LaYHf2O7 (space group Imma) by PBEsol => volume of the unit cell 585.6 Å³, number of atoms in the cell 44
ordered PbS0.75Se0.25 (space group I4/mmm) by PBEsol => unit-cell volume 420.8 Å³, number of atoms in the cell 16
Co3NiGeSi3 (space group Pm) by revPBE => unit cell volume (8 atoms) 99.41 Å³
LiCdI3 (space group R3m) by r2SCAN+rVV10 => volume of the unit cell (hexagonal axes, 15 atoms) 513.1 Å³
Nb2Ti2CN3 (space group Cmmm) by PBE => conventional cell volume (Z = 2) 167.5 Å³
VBO4 (space group I-4) by r2SCAN => unit-cell volume 167.5 Å³, number of atoms in the cell 12
LaLiBi2 (space group P4/nmm) by r2SCAN+SOC => conventional cell volume 229.4 Å³, number of atoms in the cell 8, volume per atom 28.67 Å³
L21 MnRh2Sb by SevenNet-l3i5 (machine-learned potential) => conventional cell volume 250.5 Å³, number of formula units Z 4, volume per atom 15.65 Å³
BaGaAl (space group P-6m2) by r2SCAN+D3(BJ)-ATM => unit cell volume (3 atoms) 88.83 Å³, volume per atom 29.61 Å³
CaZnW2O8 (space group I-4) by PET-OMat-S (machine-learned potential) => unit cell volume 299.3 Å³, number of atoms in the cell 24
Sb2STe2 (space group Cm) by r2SCAN+D3(BJ) => cell volume 615.2 Å³, number of formula units Z 4, volume per atom 30.76 Å³
TaNbCo2Ag4 (space group P-4m2) by r2SCAN => unit cell volume 121.9 Å³, number of formula units Z 1
PtAg2CuSn2 (space group Immm) by SevenNet-l3i5 (machine-learned potential) => conventional cell volume 232.2 Å³, number of formula units Z 2
Ge5S8Se2 (space group P-3m1) by PBE+D3(BJ) => unit-cell volume 298.2 Å³, number of formula units Z 1
Pb2GdSbO6 (space group C2/m) by r2SCAN => unit cell volume 292.8 Å³, number of atoms in the cell 20
CuHfTaTe5 (space group P2_1/m) by r2SCAN+rVV10 => cell volume V 2242 Å³, number of formula units Z 10, volume per atom 28.03 Å³